DFT results

Crystal  Space group  System  Theory  Result
Na4Sn3S8  C2/c, #15  -  DFT (r2SCAN)  shear modulus of elasticity 13 GPa; Young's modulus E 34 GPa
Cs2CrH4F10  P21/c  -  r²SCAN+U  44 component of the elastic stiffness tensor in Voigt notation 10.0 GPa; 55 component of the elastic stiffness tensor in Voigt notation 9.6 GPa; 66 component of the elastic stiffness tensor in Voigt notation 10.0 GPa; 15 component of the elastic stiffness tensor in Voigt notation 3.3 GPa; 25 component of the elastic stiffness tensor in Voigt notation 3.6 GPa; 35 component of the elastic stiffness tensor in Voigt notation 0.7 GPa
MgCdSe2  P21/m, #11  -  DFT (r2SCAN)  lowest optical-branch frequency at the BZ center (negative for an imaginary mode) 20.19 cm⁻¹
Sc4TiAu5  P4/mmm, #123  -  DFT (r2SCAN)  Fermi-level DOS projected onto Sc 3d orbitals (per eV per Sc atom) 0.72; Fermi-level DOS projected onto Ti 3d orbitals (per eV per Ti atom) 1.08; Fermi-level DOS projected onto Au 5d orbitals (per eV per Au atom) 0.093
Sn2Se3  R-3c, #167  -  r²SCAN+rVV10  width of the hyperbolic frequency range 0.04 eV; average imaginary part of the interband relative permittivity (800–2500 nm) 12
FeThF6  I4/mmm, #139  -  r²SCAN+U  saturation magnetisation μ_0M_s 0.29 T
Fe5Al6  I4/mmm, #139  double counting: fixed, kelvin: 600  r²SCAN+DMFT at 600 K with a fixed double counting  magnetic-ion character at the poorer band edge in DMFT, set to 0 if gapless or if a wide band determines the gap 0.00 %
CuIn4AlTe8  P-42m  -  HISS+SOC  lowest optical-branch frequency at the BZ center (negative for an imaginary mode) 39.62 cm⁻¹